| Formula | Symmetry | Functional | Result |
|---|---|---|---|
| ZrTiCSb | P6̄m2, No. 187 | r2SCAN meta-GGA | ρλ along the worst axis 24.3 ×10⁻¹⁶ Ω m² |
| LaZr₈ | I4/mmm, No. 139 | r2SCAN meta-GGA | ρλ along the worst axis 12.6 ×10⁻¹⁶ Ω m² |
| MgAg2Au3 | Cmmm | r2SCAN meta-GGA | ρλ along the worst axis 11.5 ×10⁻¹⁶ Ω m² |
| Sc₂IrSi₃ | Cm, No. 8 | r2SCAN meta-GGA | ρλ along the worst axis 23.3 ×10⁻¹⁶ Ω m² |
| Y2Fe2Rh3B4 | Fmmm | r2SCAN meta-GGA | ρλ along the worst axis 37.9 ×10⁻¹⁶ Ω m² |
| Y₂Ga₃Sn₃ | Pmmm, No. 47 | r2SCAN meta-GGA | ρλ along the worst axis 18.2 ×10⁻¹⁶ Ω m² |
| SrAg₆Sb₂ | P4/mmm, No. 123 | r2SCAN meta-GGA | ρλ along the worst axis 20.5 ×10⁻¹⁶ Ω m² |
| In₂Zr₂TiS₆ | C2/m, No. 12 | r2SCAN meta-GGA | ρλ along the worst axis 208 ×10⁻¹⁶ Ω m² |
| AcAuZn | P63/mmc | r2SCAN meta-GGA | ρλ along the worst axis 16.9 ×10⁻¹⁶ Ω m² |
| Li₂NiRh₂O₆ | C2/m, No. 12 | r2SCAN+U | ρλ along the worst axis 130 ×10⁻¹⁶ Ω m²; transport spin polarization Pt 100 % |
| CaAuZn₄ | Cmcm, No. 63 | r2SCAN meta-GGA | ρλ along the worst axis 12.6 ×10⁻¹⁶ Ω m² |
| Ba₃Zn₂In₂Ge₄ | P3̄m1, No. 164 | r2SCAN meta-GGA | ρλ along the worst axis 414 ×10⁻¹⁶ Ω m² |
| Y₂NiIrAl₄ | Amm2, No. 38 | r2SCAN meta-GGA | ρλ along the worst axis 26.6 ×10⁻¹⁶ Ω m² |
| Y6P5Te | C2/m | r2SCAN meta-GGA | ρλ along the worst axis 38.7 ×10⁻¹⁶ Ω m² |
| Hf₂Ti₃Zn₃ | Pmmm, No. 47 | r2SCAN meta-GGA | ρλ along the worst axis 36.4 ×10⁻¹⁶ Ω m² |
| ScNi₂P₂ | P4/nmm, No. 129 | r2SCAN meta-GGA | ρλ along the worst axis 27.0 ×10⁻¹⁶ Ω m² |
| Sc₆PSe₅ | C2/m, No. 12 | r2SCAN meta-GGA | ρλ along the worst axis 37.7 ×10⁻¹⁶ Ω m² |
| MnPtCr₂O₈ | Cmmm, No. 65 | r2SCAN+U | ρλ along the worst axis 57.8 ×10⁻¹⁶ Ω m²; transport spin polarization Pt 100 % |
| La₂CoCu | P4/mmm, No. 123 | r2SCAN meta-GGA | ρλ along the worst axis 18.6 ×10⁻¹⁶ Ω m² |
| Mg4RhZn | I4/mcm | r2SCAN meta-GGA | ρλ along the worst axis 12.6 ×10⁻¹⁶ Ω m² |
| TiCoRh₄Zn₂ | P4/mmm, No. 123 | r2SCAN meta-GGA | ρλ along the worst axis 40.7 ×10⁻¹⁶ Ω m² |
| ZrMnB₄ | Pbam, No. 55 | r2SCAN meta-GGA | ρλ along the worst axis 35.6 ×10⁻¹⁶ Ω m² |
| Ba₂Au₂Sn | C2/c, No. 15 | r2SCAN meta-GGA | ρλ along the worst axis 137 ×10⁻¹⁶ Ω m² |
| Ca₅Zn | P4/mmm, No. 123 | r2SCAN meta-GGA | ρλ along the worst axis 17.6 ×10⁻¹⁶ Ω m² |
| Ca2Cu5Si3 | Ibam | r2SCAN meta-GGA | ρλ along the worst axis 24.2 ×10⁻¹⁶ Ω m² |
| Sc₂PO | R3̄m, No. 166 | r2SCAN meta-GGA | ρλ along the worst axis 15.3 ×10⁻¹⁶ Ω m² |
| La₃Ag₂Sn₄ | C2/m, No. 12 | r2SCAN meta-GGA | ρλ along the worst axis 50.9 ×10⁻¹⁶ Ω m² |
| CaRh₃SnGe | P6̄m2, No. 187 | r2SCAN meta-GGA | ρλ along the worst axis 32.9 ×10⁻¹⁶ Ω m² |
| TiNb₃Ir₄ | P4/mmm, No. 123 | r2SCAN meta-GGA | ρλ along the worst axis 14.6 ×10⁻¹⁶ Ω m² |
| Sm2Co5Ga2 | R-3m | r2SCAN meta-GGA | ρλ along the worst axis 32.6 ×10⁻¹⁶ Ω m²; transport spin polarization Pt 11 % |
| Y₅In | Cm, No. 8 | r2SCAN meta-GGA | ρλ along the worst axis 137 ×10⁻¹⁶ Ω m² |
| K₃FeOs₂O₉ | P3̄m1, No. 164 | r2SCAN+U | ρλ along the worst axis 365 ×10⁻¹⁶ Ω m² |